Within PBEsol, Cu2Sb (space group Fm-3m) is found to have an enthalpy of formation of 0.18 eV per atom. When Cu2Sb (γ, P4/nmm) is measured, the formation enthalpy is -12.6 kJ/mol.
Within r²SCAN+rVV10, SrTiO3(100) (Pm-3m) covered by BaSrTi2O6(110) (I4mm) [perovskite (100)] is found to have an interfacial work of separation of 2.92 J/m2, a closest atomic contact across the interface of 1.94 Å and an interfacial dipole of 2.90 eV.
CaPt (space group P63/mmc) was studied in r²SCAN, where its shear modulus G equals 31 GPa and its Young's modulus E equals 81 GPa.
Within AM05, HgMn3STe3 (space group Amm2) (remark: not the ground state) is found to have a magnetic moment per atom of 1.85 μB/atom.
La4RhIrTe2 (space group P2/m) was studied in r²SCAN+rVV10, where its K0 equals 68 GPa.
Within r²SCAN+rVV10, the (110) surface plane of double perovskite Cs2NaEuF6 is found to have a surface energy σ of 0.47 J/m2.
Within r²SCAN, La2RhSi3 (space group P6/mmm) is found to have an interband contribution to ε2 at 3 eV of 13 and an interband contribution to ε2 at 5 eV of 10.
The (0001) surface plane of Al2Cr4O9 (space group P-3c1) was studied in r²SCAN, where its surface energy σ equals 1.89 J/m2.